First-principles data

[RPA@r²SCAN] tetragonal NaLi2TeF (P4/mmm, tetragonal) (remark: doubtful: it includes the strain energy of another functional's geometry): energy of mixing from Na3TeF and Li3TeF in the Pm-3m structure = 50.02 meV/atom
[PBEsol+SOC] tetragonal PtNi4 (I4/m, tetragonal), biaxially strained by +0.8% in the (001) plane: density of states within about 0.2 eV of the Fermi level = 1.565 states/eV per atom, largest spin moment on one atom = 0.614 μB, largest orbital moment on one atom, in size = 0.103 μB
[r²SCAN with HSE06 band edges] pre-perovskite PbTiO3 (I4/m), interstitial Ti (remark: further charges may be stable): emission width at 300 K (hole capture at charge +2) = 0.41 eV
[r²SCAN] Pr12Re5C15 (P-62m): unscreened plasma energy of free electrons = 1.17 eV, least unscreened plasma energy over polarisations = 0.90 eV, lowest plasmon = 13.11 eV, sunlight absorbed by an opaque piece = 57 %, daylight through a 10 nm film = 31 %, width of hyperbolic range = 0.00 eV